First-principles data

| Crystal | Space group | Theory | Maximum e33 over all directions [C/m2] | Piezoelectric coefficient d33 maximized over crystal orientation [pC/N] | Largest shear piezoelectric strain coefficient [pC/N] | Absolute value of the hydrostatic piezoelectric modulus dh [pC/N] | Effective g33 along the optimum direction [mV m/N] | Maximum thickness-mode electromechanical coupling coefficient k_t² [%] |
|---|---|---|---|---|---|---|---|---|
| SrGe6N8 | Imm2 | r²SCAN | 1.89 | 10.1 | 17.9 | 7.5 | 55.3 | 9.0 |